DFT results

## Y7Al2Te2 (Imm2)
r2SCAN results
unit cell volume: 631.4 Å³
number of atoms in the cell: 22
volume per atom: 28.70 Å³